Computed values

SrAg4Zn [P-6m2]
functional: r2SCAN meta-GGA
energy above hull: 19 meV/atom
cohesive energy: 2.64 eV/atom
states at Fermi level: 0.39 per eV per atom
unenhanced Sommerfeld coefficient: 5.46 mJ/(mol K²)
density: 7.67 g/cm³

MgAuZn4 [Cmcm]
functional: r2SCAN meta-GGA
energy above hull: 68 meV/atom
cohesive energy: 1.98 eV/atom
states at Fermi level: 0.30 per eV per atom
unenhanced Sommerfeld coefficient: 4.20 mJ/(mol K²)
density: 8.26 g/cm³
formation energy with spin-orbit coupling: -0.152 eV/atom

Mg4RuIrSi2 [P-6m2]
functional: r2SCAN meta-GGA
energy above hull: 24 meV/atom
cohesive energy: 4.19 eV/atom
states at Fermi level: 0.43 per eV per atom
unenhanced Sommerfeld coefficient: 8.08 mJ/(mol K²)
density: 5.53 g/cm³
formation energy with spin-orbit coupling: -0.486 eV/atom

Sr6Ca2CoFe7O24 [Cmm2]
functional: r2SCAN+U
energy above hull: 27 meV/atom
states at Fermi level: 0.10 per eV per atom
unenhanced Sommerfeld coefficient: 9.2 mJ/(mol K²)
density: 5.31 g/cm³

MnPt2Au6 [C2/m]
functional: r2SCAN meta-GGA
energy above hull: 61 meV/atom
cohesive energy: 4.04 eV/atom
states at Fermi level: 0.28 per eV per atom
unenhanced Sommerfeld coefficient: 6.03 mJ/(mol K²)
density: 17.98 g/cm³
formation energy with spin-orbit coupling: -0.138 eV/atom

HfRh2IrB [P4/mmm]
functional: r2SCAN meta-GGA
energy above hull: 84 meV/atom
cohesive energy: 6.89 eV/atom
states at Fermi level: 0.04 per eV per atom
unenhanced Sommerfeld coefficient: 0.45 mJ/(mol K²)
density: 14.05 g/cm³
formation energy with spin-orbit coupling: -0.768 eV/atom

Y6Pd2In [Immm]
functional: r2SCAN meta-GGA
energy above hull: 10 meV/atom
cohesive energy: 4.52 eV/atom
states at Fermi level: 0.66 per eV per atom
unenhanced Sommerfeld coefficient: 13.95 mJ/(mol K²)
density: 5.86 g/cm³

YTe [P63/mmc]
functional: r2SCAN+rVV10
energy above hull: 0.0 meV/atom
cohesive energy: 5.00 eV/atom
states at Fermi level: 0.40 per eV per atom
unenhanced Sommerfeld coefficient: 1.88 mJ/(mol K²)
density: 6.20 g/cm³
formation energy with spin-orbit coupling: -1.569 eV/atom

Ba2CuAl [R3m]
functional: r2SCAN+rVV10
energy above hull: 77 meV/atom
cohesive energy: 3.18 eV/atom
states at Fermi level: 0.66 per eV per atom
unenhanced Sommerfeld coefficient: 6.24 mJ/(mol K²)
density: 3.95 g/cm³

BaPd2Zn [Pmmn]
functional: r2SCAN meta-GGA
energy above hull: 43 meV/atom
cohesive energy: 3.52 eV/atom
states at Fermi level: 0.39 per eV per atom
unenhanced Sommerfeld coefficient: 3.68 mJ/(mol K²)
density: 7.35 g/cm³

CaLaPd8B2 [P6/mmm]
functional: r2SCAN meta-GGA
energy above hull: 0.0 meV/atom
cohesive energy: 4.92 eV/atom
states at Fermi level: 0.22 per eV per atom
unenhanced Sommerfeld coefficient: 6.1 mJ/(mol K²)
density: 8.99 g/cm³

Mg4HfPt15 [P4/mmm]
functional: r2SCAN meta-GGA
energy above hull: 4 meV/atom
cohesive energy: 5.66 eV/atom
states at Fermi level: 0.81 per eV per atom
unenhanced Sommerfeld coefficient: 38.4 mJ/(mol K²)
density: 17.34 g/cm³
formation energy with spin-orbit coupling: -0.709 eV/atom

Nb2NiSe2S4 [C2/m]
functional: r2SCAN+rVV10
energy above hull: 35 meV/atom
cohesive energy: 4.93 eV/atom
states at Fermi level: 0.15 per eV per atom
unenhanced Sommerfeld coefficient: 3.24 mJ/(mol K²)
density: 4.94 g/cm³

ZrIr3B2 [P6/mmm]
functional: r2SCAN meta-GGA
energy above hull: 63 meV/atom
cohesive energy: 7.22 eV/atom
states at Fermi level: 0.35 per eV per atom
unenhanced Sommerfeld coefficient: 4.98 mJ/(mol K²)
density: 14.78 g/cm³
formation energy with spin-orbit coupling: -0.625 eV/atom

ZrCo2P2 [I4/mmm]
functional: r2SCAN meta-GGA
energy above hull: 38 meV/atom
cohesive energy: 5.30 eV/atom
states at Fermi level: 0.21 per eV per atom
unenhanced Sommerfeld coefficient: 2.45 mJ/(mol K²)
density: 7.11 g/cm³

Sc4Bi3Te [Cmmm]
functional: r2SCAN+rVV10
energy above hull: 13 meV/atom
cohesive energy: 4.36 eV/atom
states at Fermi level: 0.31 per eV per atom
unenhanced Sommerfeld coefficient: 5.92 mJ/(mol K²)
density: 7.36 g/cm³
formation energy with spin-orbit coupling: -0.966 eV/atom

LaScB12 [P4/mmm]
functional: r2SCAN meta-GGA
energy above hull: 79 meV/atom
cohesive energy: 6.31 eV/atom
states at Fermi level: 0.14 per eV per atom
unenhanced Sommerfeld coefficient: 4.8 mJ/(mol K²)
density: 3.76 g/cm³

Ru5Al6Ge [Immm]
functional: r2SCAN meta-GGA
energy above hull: 62 meV/atom
cohesive energy: 5.38 eV/atom
states at Fermi level: 0.19 per eV per atom
unenhanced Sommerfeld coefficient: 5.3 mJ/(mol K²)
density: 7.57 g/cm³

Sc3PTe [P21/m]
functional: r2SCAN meta-GGA
energy above hull: 55 meV/atom
cohesive energy: 4.79 eV/atom
states at Fermi level: 0.53 per eV per atom
unenhanced Sommerfeld coefficient: 6.25 mJ/(mol K²)
density: 4.47 g/cm³
formation energy with spin-orbit coupling: -1.233 eV/atom

Y4Pd12Si [Im-3m]
functional: r2SCAN meta-GGA
energy above hull: 0.0 meV/atom
cohesive energy: 5.08 eV/atom
states at Fermi level: 0.17 per eV per atom
unenhanced Sommerfeld coefficient: 6.6 mJ/(mol K²)
density: 9.44 g/cm³

HfTa3Ga2 [Fmm2]
functional: r2SCAN meta-GGA
energy above hull: 21 meV/atom
cohesive energy: 6.34 eV/atom
states at Fermi level: 0.51 per eV per atom
unenhanced Sommerfeld coefficient: 7.14 mJ/(mol K²)
density: 13.77 g/cm³
formation energy with spin-orbit coupling: -0.364 eV/atom

Sc4Mg3Zr [P4/mmm]
functional: r2SCAN meta-GGA
energy above hull: 16 meV/atom
cohesive energy: 3.39 eV/atom
states at Fermi level: 0.85 per eV per atom
unenhanced Sommerfeld coefficient: 16.08 mJ/(mol K²)
density: 3.02 g/cm³

Zr3Ru2Pd [P4/mmm]
functional: r2SCAN meta-GGA
energy above hull: 43 meV/atom
cohesive energy: 6.29 eV/atom
states at Fermi level: 0.73 per eV per atom
unenhanced Sommerfeld coefficient: 10.32 mJ/(mol K²)
density: 9.08 g/cm³

Y3GeO2 [Immm]
functional: r2SCAN meta-GGA
energy above hull: 353 meV/atom
cohesive energy: 5.86 eV/atom
states at Fermi level: 0.37 per eV per atom
unenhanced Sommerfeld coefficient: 5.16 mJ/(mol K²)
density: 5.81 g/cm³